Simulation summary

- Pt2Cu3Au2 (C2/m): DFT (r2SCAN) nearest neighbours (Pt–Cu) 2.59 Å, nearest neighbours (Cu–Au) 2.65 Å
- MnIrGe2 (P2_1): DFT (r2SCAN) nearest neighbours (Ir–Ge) 2.44 Å, nearest neighbours (Mn–Ge) 2.44 Å
- Rb3ScNp2O9 (P-3m1): DFT (r2SCAN) nearest neighbours (Np–O) 2.03 Å, nearest neighbours (Sc–O) 2.16 Å, nearest neighbours (Rb–O) 2.96 Å
- MgSnVF6 (P-31c): r2SCAN+U nearest neighbours (Mg–F) 1.99 Å, nearest neighbours (V–F) 2.09 Å, nearest neighbours (Sn–F) 2.42 Å
- FePdSbO6 (P-31c): r2SCAN+U nearest neighbours (Sb–O) 1.99 Å, nearest neighbours (Pd–O) 2.00 Å, nearest neighbours (Fe–O) 2.06 Å
- Sc3CoIn3Sn2 (P-62m): DFT (r2SCAN) nearest neighbours (Co–In) 2.70 Å, nearest neighbours (Sc–Co) 2.77 Å, nearest neighbours (In–Sn) 2.88 Å
- Mg3IrBi (Pmma): DFT (r2SCAN) nearest neighbours (Mg–Ir) 2.67 Å, nearest neighbours (Bi–Bi) 3.10 Å
- K2CdPo2 (Ibam): r2SCAN+rVV10 nearest neighbours (Cd–Po) 2.94 Å, nearest neighbours (K–Po) 3.57 Å
- Rb2V3F8 (C2/m): r2SCAN+U nearest neighbours (V–F) 2.07 Å, nearest neighbours (Rb–F) 2.68 Å
- Ho6CoTe2 (P-62m): r2SCAN+rVV10 nearest neighbours (Ho–Co) 2.75 Å, nearest neighbours (Ho–Te) 3.18 Å
- cubic NaWO3: r2SCAN+U nearest neighbours (W–O) 1.94 Å, nearest neighbours (Na–O) 2.75 Å
- beta-LiIO3: DFT (r2SCAN) nearest neighbours (I–O) 1.81 Å, nearest neighbours (Li–O) 1.92 Å